With r2SCAN+U, we obtain for monoclinic Rb2KUBr8 (space group P2/m, No. 10) a ΔE<sub>hull</sub> of 99 meV/atom and a crystal density of 3.37 g/cc. Calculations on TbCo9Si4 (space group I4/mcm) with r²SCAN yield a number of electrons in occupied 5d states per Tb atom of 2.3, a band center ε_5d − E<sub>F</sub> of occupied Tb states of -3.03 eV, a number of electrons in occupied 3d states per Co atom of 7.9, a band center ε_3d − E<sub>F</sub> of occupied Co states of -2.44 eV, a number of electrons in occupied 3p states per Si atom of 3.1 and a band center ε_3p − E<sub>F</sub> of occupied Si states of -4.46 eV. Calculations on Sn2S3 (space group P21/m) (at 300 K) with r2SCAN+rVV10 yield an a-axis phonon thermal conductivity κ<sub>ph</sub> of 1.2 W/mK, a κ<sub>L</sub> along b of 4.2 W/mK and a κ<sub>lat</sub> (c axis) of 1.7 W/mK. Calculations on CaCu<sub>3</sub>Ni<sub>2</sub> (space group P6/mmm) with r²SCAN yield a CIELAB lightness L* of 77, a CIE 1976 a* coordinate of 6, a b* value of -6 and a chroma in the CIE L*a*b* colour space of 8. With r²SCAN, we obtain for Ca2LaMg (space group I4/mmm) a Drude plasma frequency of 0.91 eV, a r.m.s. Fermi speed of 1.56 ×10⁵ m/s, a product of resistivity and mean free path of 101 ×10⁻¹⁶ Ω m², a smallest intraband plasma frequency of 0.88 eV, a largest principal value of ω<sub>p</sub> of 0.97 eV and a ρλ product along the best axis of 89.0 ×10⁻¹⁶ Ω m². Calculations on HfPd<sub>3</sub>Sc<sub>2</sub> (space group Cmmm) with r²SCAN yield a maximum ρλ over the transport axes of 11.8 ×10⁻¹⁶ Ω m². With r²SCAN, we obtain for NaLi2AuO2 (space group Pnnm) a ΔE<sub>hull</sub> of 15 meV/atom, a crystal binding energy relative to isolated atoms of 3.67 eV per atom, a crystal density of 6.02 g/cc and a DFT+SOC formation energy of -1.444 eV per atom. With GGA-PBEsol, we obtain for Ba<sub>2</sub>H<sub>2</sub>Se (space group P-3m1) (at 8 gigapascals) a min. optical phonon freq. at Γ (imag. as negative) of 83.34 cm⁻¹, an ε<sub>∞</sub> (isotropic average) of 5.340, an orientationally averaged refractive index in the long-wavelength limit of 2.311 and a Δn (n<sub>e</sub> − n<sub>o</sub>) of -0.013.